Simulation summary

Task: estimate the r²SCAN result for Ti$_{2}$Au$_{3}$Zn$_{3}$ (space group R3m).
Answer: reflection dip wavelength λ$_{dip}$ 480 nm and reflectance at the dip minimum 39 %

Task: estimate the r²SCAN result for CaYbAgSi$_{3}$ (space group Fmmm).
Answer: reflection dip wavelength λ$_{dip}$ 670 nm and reflectance at the dip minimum 39 %

Task: estimate the r²SCAN result for Ti$_{3}$WC$_{4}$ (space group R$\bar{3}$m).
Answer: reflection dip wavelength λ$_{dip}$ 580 nm and reflectance at the dip minimum 39 %

Task: estimate the r²SCAN result for FeRu$_{3}$Si$_{2}$ (space group P4/mmm).
Answer: reflection dip wavelength λ$_{dip}$ 400 nm and reflectance at the dip minimum 48 %

Task: estimate the r2SCAN+rVV10 result for CuNiTe$_{2}$ (space group P$\bar{4}$m2).
Answer: reflection dip wavelength λ$_{dip}$ 510 nm and reflectance at the dip minimum 31 %

Q: What does r²SCAN give for Ba2RhPdGe (space group P4/nmm)?
A: The reflection dip wavelength λ$_{dip}$ is 520 nm and the reflectance at the dip minimum is 37 %.

Q: What does r²SCAN give for CaNiAl$_{9}$ (space group P6$_{3}$/mmc)?
A: The reflection dip wavelength λ$_{dip}$ is 720 nm and the reflectance at the dip minimum is 67 %.

Q: What does r²SCAN give for TiV$_{2}$Rh (space group F$\bar{4}$3m)?
A: The reflection dip wavelength λ$_{dip}$ is 650 nm and the reflectance at the dip minimum is 56 %.

Q: What does r²SCAN give for Ti$_{2}$Pd$_{2}$Cu$_{3}$ (space group C2/m)?
A: The reflection dip wavelength λ$_{dip}$ is 580 nm and the reflectance at the dip minimum is 50 %.

Q: What does r²SCAN give for CaRh2Sn (space group P4/mmm)?
A: The reflection dip wavelength λ$_{dip}$ is 660 nm and the reflectance at the dip minimum is 54 %.

Task: estimate the r²SCAN result for V$_{4}$FeRu$_{3}$ (space group Pmmm).
Answer: reflection dip wavelength λ$_{dip}$ 610 nm and reflectance at the dip minimum 56 %

Task: estimate the r²SCAN result for ThPt3Si (space group I4mm).
Answer: reflection dip wavelength λ$_{dip}$ 610 nm and reflectance at the dip minimum 38 %

Q: What does r²SCAN give for LaYSbO2 (space group I4mm)?
A: The reflection dip wavelength λ$_{dip}$ is 540 nm and the reflectance at the dip minimum is 9 %.

Q: What does r²SCAN give for La$_{3}$Mg$_{3}$Pt$_{2}$In (space group P$\bar{6}$2m)?
A: The reflection dip wavelength λ$_{dip}$ is 400 nm and the reflectance at the dip minimum is 42 %.

Q: What does r²SCAN give for rhodplumsite (Rh$_{3}$Pb$_{2}$S$_{2}$)?
A: The reflection dip wavelength λ$_{dip}$ is 540 nm and the reflectance at the dip minimum is 43 %.

Task: estimate the r²SCAN result for TiCuZn$_{2}$ (space group P4/mmm).
Answer: reflection dip wavelength λ$_{dip}$ 500 nm and reflectance at the dip minimum 45 %

Q: What does r²SCAN give for Ca19Ag8N7 (space group Fm-3m)?
A: The reflection dip wavelength λ$_{dip}$ is 460 nm and the reflectance at the dip minimum is 32 %.

Task: estimate the r²SCAN result for YIr$_{2}$GaSi (space group P4/nmm).
Answer: reflection dip wavelength λ$_{dip}$ 550 nm and reflectance at the dip minimum 44 %

Task: estimate the r²SCAN result for SrCu6Sb4 (space group P-6).
Answer: reflection dip wavelength λ$_{dip}$ 440 nm and reflectance at the dip minimum 50 %

Task: estimate the r²SCAN result for Sc3AgN (space group I4/mcm).
Answer: reflection dip wavelength λ$_{dip}$ 700 nm and reflectance at the dip minimum 37 %

Q: What does r²SCAN give for Sc$_{3}$HfPt$_{4}$ (space group Pmmm)?
A: The reflection dip wavelength λ$_{dip}$ is 450 nm and the reflectance at the dip minimum is 13 %.

Q: What does r²SCAN give for AgS$_{2}$ (space group P2/c)?
A: The reflection dip wavelength λ$_{dip}$ is 520 nm and the reflectance at the dip minimum is 10 %.

Task: estimate the r²SCAN result for BaAgAu$_{4}$Sn$_{2}$ (space group R$\bar{3}$m).
Answer: reflection dip wavelength λ$_{dip}$ 410 nm and reflectance at the dip minimum 54 %

Task: estimate the r²SCAN result for LaAgAl$_{3}$ (space group Cmcm).
Answer: reflection dip wavelength λ$_{dip}$ 460 nm and reflectance at the dip minimum 52 %